Computed values

According to r2SCAN+D4, LuIr3Te6 (space group R-3, no. 148) has a magnetic moment of 0.00 μB per formula unit. According to DFT-r2SCAN, orthorhombic NdCoO3 (space group Pnma) (remark: 4f moments left out) has a magnetic moment of 0.00 μB per formula unit. According to DFT-r2SCAN, LiGdS2 (space group I41/amd) has a magnetic moment of 0.00 μB per formula unit. At the revTPSS level, VMnB (space group Fmmm) (remark: another spin order may be lower) shows a magnetic moment of 0.59 μB per formula unit. According to DFT-r2SCAN, MnNi3Al4 (space group Cmmm, no. 65) has a magnetic moment of 0.00 μB per formula unit. At the DFT-r2SCAN level, Zr2V4Co3N3 (space group C2/c) shows a magnetic moment of 2.08 μB per formula unit. At the DFT-r2SCAN level, AgBaF4 (space group Cmc21, no. 36) shows a magnetic moment of 0.00 μB per formula unit. According to HISS, HfFe2 (space group Fd-3m, no. 227) has a magnetic moment of 4.00 μB per formula unit. At the rev-vdW-DF2 level, Sr2Bi2ICl (space group P4/nmm, no. 129) shows a magnetic moment of 0.00 μB per formula unit. At the AM05 level, LiCrS2 (space group C2/m, no. 12) shows a magnetic moment of 0.00 μB per formula unit. According to r2SCAN+rVV10, La4NiSb5 (space group P63/mmc) (remark: the magnetic order is undecided) has a magnetic moment of 0.82 μB per formula unit. According to DFT-r2SCAN, CuAl2PN4 (space group I-42m) has a magnetic moment of 0.00 μB per formula unit.